Calculated properties

zircon-type HfSiO4, N interstitial migration, q = -3 | r2SCAN | E_m along [0 1 0]: 1.64 eV | upper bound on the 3D migration barrier: 1.72 eV
SiC [F-43m], As migration by the vacancy mechanism, 3C, on Si's site, paired with a vacancy of Si, charge 0, unpaired electrons: 1 | r2SCAN | 3D migration barrier: 4.34 eV | max. E_TS over solute jumps: 4.34 eV
ordered zinc-blende SiGe, Sb interstitial migration, q = +1 | r2SCAN (remark: In r2SCAN a form with the displaced host atom further from the guest, or the host further rearranged, lies up to 0.2 eV below the lowest compact form; In r2SCAN the search met a form with two or more host atoms on other elements' sites, 1.3 eV under the path's top) | 3D migration barrier: 0.99 eV
GaAs, K migration by the interstitial mechanism, zinc-blende, charge +1 | r2SCAN | 3D migration barrier: 1.36 eV
monoclinic ZrO2, Ga interstitial migration, q = +3 | CCSD(T) embedded in RPA+ (remark: this method missed its lab check) | (1 0 0) in-plane migration barrier: 2.45 eV
bixbyite Sc2O3, vacancy-assisted diffusion of substitutional Mg on Sc sites, q = -4 | r2SCAN (remark: The guest and the vacancy have formal charges of one sign, so they may repel, and be kept together only by the definition; this method missed its lab check) | 3D migration barrier: 2.37 eV
monoclinic HfO2, migration of the O vacancy, q = +2 | r2SCAN (remark: not checked against measurements) | 2NN hop barrier (d = 2.57 Å): 0.96 eV
InGaAs2, Mg migration by the interstitial mechanism, ordered zinc-blende, charge +2 | HSE06 | (0 0 1) in-plane migration barrier: 0.88 eV
bixbyite In2O3, Mo interstitial migration, q = +3, unpaired electrons: 3 | HSE06 (remark: At the lowest form or the saddle a carrier is only weakly bound, and spreads over much of the supercell; r2SCAN's value in the smaller cell, where this and the later corrections are taken, differs from the larger cell's by 0.21 eV; this method missed its lab check) | 3D migration barrier: 2.28 eV
garnet Y3Al5O12, P interstitial migration, q = -1 | r2SCAN (remark: In r2SCAN a form with the displaced host atom further from the guest, or the host further rearranged, lies up to 0.3 eV below the lowest compact form) | 3D migration barrier: 0.79 eV
TiO2, Cl migration by the vacancy mechanism, anatase, on O's site, paired with a vacancy of O, charge +3 | CCSD(T) embedded in RPA+ (remark: The r2SCAN search in 96 sites also met a path whose top is at only about 1.5 eV; this method missed its lab check) | 3D migration barrier: 1.81 eV
rhombohedral LiTaO3, migration of the O vacancy, q = +2 | r2SCAN (remark: not checked against measurements) | hopping barrier ΔE_m for the shortest site-to-site jump (2.72 Å): 0.91 eV
zinc-blende AlAs, Si interstitial migration, q = 0 | CCSD(T) embedded in RPA+ (remark: At the highest saddle the closed shell isn't the lowest electronic state; If the spin changes on the way, to 2 unpaired electrons, the barrier in r2SCAN could be as low as 0.52 eV) | 3D migration barrier: 0.65 eV
orthorhombic BaSi2 [Pnma], Ba migration by the vacancy mechanism, path: the easiest | HSE06 on a learned potential's paths | migration energy barrier: 1.11 eV
zinc-blende GaSb, Cr interstitial migration, q = +1, unpaired electrons: 5 | RPA+ on HSE06's orbitals | 3D migration barrier: 0.38 eV
β-Ga2O3, Co interstitial migration, q = +3 | r2SCAN (remark: r2SCAN's barrier changed by -0.31 eV from the smaller supercell to the larger, so it may not be converged in the cell's size; At the highest saddle the closed shell isn't the lowest electronic state; If the spin changes on the way, to 4 unpaired electrons, the barrier in r2SCAN in the smaller cell could be as low as 1.05 eV; In r2SCAN, in the smaller cell, this record's own spin lies at only 0.96 eV at the highest saddle of the path with 4 unpaired electrons; If the spin changes on the way, to 2 unpaired electrons, the barrier in r2SCAN could be as low as 0.83 eV; If the spin changes on the way, to 2 unpaired electrons, the barrier in HSE06 could be as low as 0.78 eV; In r2SCAN, in the smaller cell, this record's own spin lies at only 0.80 eV at the highest saddle of the path with 2 unpaired electrons) | E_m along [0 1 0]: 1.86 eV | upper bound on the migration barrier in the (1 0 0) plane: 2.58 eV | upper bound on the 3D migration barrier: 2.98 eV
θ-Al2O3, Fe interstitial migration, q = +1, unpaired electrons: 3 | HSE06 | E_m along [0 1 0]: 0.24 eV
wurtzite BeO, Li interstitial migration, q = +1 | r2SCAN | energy barrier for migration within the (0 0 1) plane: 1.39 eV | upper bound on the 3D migration barrier: 1.57 eV
Sr6ZrO8 [Fm-3m], Sr migration by the vacancy mechanism, charge: 2, path: the easiest | HSE06 on a learned potential's paths | migration energy barrier: 1.03 eV
zinc-blende ZnS, Si interstitial migration, q = +4 | r2SCAN (remark: In r2SCAN a form with the displaced host atom further from the guest, or the host further rearranged, lies up to 0.5 eV below the lowest compact form; this method missed its lab check) | 3D migration barrier: 2.24 eV
cubic Sc6Rh7Al16 [Fm-3m, no. 225], Al interstitial migration, path: the easiest | r2SCAN on a learned potential's paths | migration energy barrier: 5.40 eV
bulk 2H-WS2, Pd interstitial migration, q = 0 | HSE06 | energy barrier for migration within the (0 0 1) plane: 0.59 eV
rock-salt MgO, B interstitial migration, q = -1, unpaired electrons: 2 | r2SCAN | 3D migration barrier: 3.04 eV
rutile SnO2, vacancy-assisted diffusion of substitutional Ti on Sn sites, q = -4 | r2SCAN (remark: this method missed its lab check) | E_m along [0 0 1]: 3.20 eV